DFT results

According to LDA, inverse perovskite Sr3GeO in Pnma, no. 62 has a volume of the unit cell (20 atoms) of 486.2 Å³.

According to HSE, rhombohedral SrBaTe2 in R-3m, no. 166 has a unit cell volume (hexagonal axes) of 486.3 Å³, a number of formula units Z of 3 and a volume per atom of 40.53 Å³.

At the GGA-PBEsol level, orthorhombic Pd2NiTi3Ge3 in Amm2, no. 38 shows a cell volume V of 263.7 Å³ and a number of atoms in the cell of 18.

At the PET-OMat-S (machine-learned potential) level, tetragonal Co2Fe3MnSi2 in P-4m2, no. 115 shows a cell volume of 88.18 Å³ and a number of formula units Z of 1.

At the r²SCAN level, tetragonal RhTh2 in I4/mcm, no. 140 shows a volume of the conventional unit cell (Z = 4) of 308.4 Å³.

At the HSE level, TiMoInC in P63mc shows a unit cell volume of 115.8 Å³ and a number of formula units Z of 2.

At the LDA level, monoclinic Sb2SeSTe in Pm, no. 6 shows a unit-cell volume (10 atoms) of 269.0 Å³.

According to r²SCAN, SrNiCuSi in P-6m2 has a volume of the unit cell (8 atoms) of 151.0 Å³.

According to GGA-PBEsol, tetragonal ZnBa3N2O in P4/mmm, no. 123 has a unit cell volume of 149.7 Å³ and a number of atoms in the cell of 7.

According to GGA-PBEsol, rhombohedral AcNaTe2 in R-3m, no. 166 has a conventional cell volume (hexagonal axes) of 427.5 Å³ and a number of atoms in the cell of 12.

According to GGA-PBEsol, monoclinic Pt3PdZr3As4 in Cm, no. 8 has a conventional cell volume of 446.0 Å³ and a number of atoms in the cell of 22.

According to r²SCAN, orthorhombic GaCaP in Pnma, no. 62 has a unit-cell volume of 260.8 Å³, a number of formula units Z of 4 and a volume per atom of 21.73 Å³.

According to r²SCAN, orthorhombic AlIn2BAs4 in Amm2, no. 38 has a unit cell volume (16 atoms) of 368.0 Å³.

At the GGA-PBEsol level, cubic RuScNaH6 in F-43m, no. 216 shows a conventional cell volume of 298.3 Å³ and a number of atoms in the cell of 36.

According to r²SCAN, TiMn2Al5 in I4/mmm has a volume of the unit cell (16 atoms) of 232.6 Å³ and a volume per atom of 14.54 Å³.

At the GGA-PBEsol level, rhombohedral In5B2NSb6 in R3m, no. 160 shows a unit-cell volume (hexagonal axes) of 1136 Å³, a number of formula units Z of 3 and a volume per atom of 27.04 Å³.

At the r²SCAN level, SrZn2Si2 in I4/mmm shows a cell volume of 190.1 Å³ and a number of atoms in the cell of 10.

At the r²SCAN level, hexagonal ZrSc3 in P-6m2, no. 187 shows a unit-cell volume (Z = 1) of 98.16 Å³ and a volume per atom of 24.54 Å³.

At the r2SCAN+U+rVV10 level, MnCrB2O5 in P-1 shows a unit cell volume (Z = 2) of 189.0 Å³.

According to r²SCAN, YScNbN3 in P3m1 has a volume of the unit cell (Z = 1) of 71.94 Å³ and a volume per atom of 11.99 Å³.

According to r2SCAN+rVV10, Cu2InSe3 in Cc has a cell volume of 543.4 Å³ and a number of formula units Z of 4.

At the LDA level, trigonal GaIn2PSb2 in P3m1, no. 156 shows a cell volume V of 172.4 Å³, a number of atoms in the cell of 6 and a volume per atom of 28.74 Å³.

At the vdW-DF2 level, tetragonal Bi2O2Se in I4/mmm, no. 139 shows a volume of the conventional unit cell (10 atoms) of 208.3 Å³.

At the HSE level, monoclinic Ca2Sr3BaS6 in Cm, no. 8 shows a unit cell volume of 644.6 Å³ and a number of formula units Z of 2.